Calculated properties

crystal; space group; functional; result
Cs2Ag2TiTe4; P42/mcm; PET-MAD-S 1.6 (machine-learned potential); "unit cell volume 645.1 Å³; number of atoms in the cell 18"
Y3VO7; C2221; PBE+U; "unit cell volume 570.7 Å³; number of formula units Z 4"